Simulation summary

- monoclinic Ba₂CaAl₂P₄ in C2/m: r²SCAN+rVV10 convex hull distance ΔE_hull 6 meV per atom, E_coh per atom 4.34 eV/atom, D_calc 3.67 g/cc
- Ga4SnO8 in C2/m: r²SCAN convex hull distance ΔE_hull 10 meV per atom, E_coh per atom 4.90 eV/atom, D_calc 5.81 g/cc, E_form (SOC) -2.025 eV/atom
- monoclinic Na₃La₂PrTe₆ in C2/m: r²SCAN+rVV10 (remark: 4f levels left out) convex hull distance ΔE_hull 0.0 meV per atom, D_calc 5.12 g/cc, E_form (SOC) -1.610 eV/atom
- monoclinic RbTlZn₂Cl₆ in C2/c: r²SCAN+rVV10 convex hull distance ΔE_hull 5 meV per atom, E_coh per atom 3.03 eV/atom, D_calc 4.05 g/cc, E_form (SOC) -1.569 eV/atom
- rhombohedral K₂NpW₃O₁₂ in R-3m: r²SCAN+U convex hull distance ΔE_hull 67 meV per atom, D_calc 5.94 g/cc
- monoclinic CuPt₂S₄ in P2/m: r²SCAN convex hull distance ΔE_hull 0.0 meV per atom, E_coh per atom 4.31 eV/atom, D_calc 7.71 g/cc, E_form (SOC) -0.439 eV/atom
- tetragonal Rb₂KAgO in P4/mmm: r²SCAN+rVV10 convex hull distance ΔE_hull 112 meV per atom, E_coh per atom 2.32 eV/atom, D_calc 3.45 g/cc
- triclinic C₃₂H₃₀CoN₂O₁₀ in P-1: r²SCAN+rVV10 convex hull distance ΔE_hull 169 meV per atom, E_coh per atom 5.11 eV/atom, D_calc 1.56 g/cc
- tetragonal RbLiMgS₂ in I-4m2: r²SCAN convex hull distance ΔE_hull 0.0 meV per atom, E_coh per atom 3.56 eV/atom, D_calc 2.57 g/cc
- monoclinic NaUVO₅ in C2/c: r²SCAN+U convex hull distance ΔE_hull 57 meV per atom, D_calc 5.48 g/cc
- monoclinic ordered GeTe₀.₈Se₀.₂ in C2/m: r²SCAN+rVV10 convex hull distance ΔE_hull 61 meV per atom, E_coh per atom 3.34 eV/atom, D_calc 6.27 g/cc, E_form (SOC) -0.036 eV/atom
- triclinic Ba(NH₃)₂S₂ in P-1: r²SCAN+rVV10 convex hull distance ΔE_hull 12 meV per atom, E_coh per atom 3.63 eV/atom, D_calc 2.76 g/cc
- In2GeS in I-42d: r²SCAN+rVV10 convex hull distance ΔE_hull 33 meV per atom, E_coh per atom 3.43 eV/atom, D_calc 5.07 g/cc
- orthorhombic C₁₂H₁₇N₄O₆P in Pmn2₁: r²SCAN+rVV10 convex hull distance ΔE_hull 187 meV per atom, E_coh per atom 4.77 eV/atom, D_calc 1.61 g/cc
- orthorhombic copper pyrovanadate (Cu₂V₂O₇) in Fdd2: r²SCAN convex hull distance ΔE_hull 8 meV per atom, E_coh per atom 5.25 eV/atom, D_calc 4.03 g/cc; vs experiment: density = 3.969 g/cm³ (α, single crystal, measured density)
- monoclinic Cs₅PaSe₅ in C2: r²SCAN+rVV10 convex hull distance ΔE_hull 14 meV per atom, E_coh per atom 3.68 eV/atom, D_calc 4.61 g/cc, E_form (SOC) -1.478 eV/atom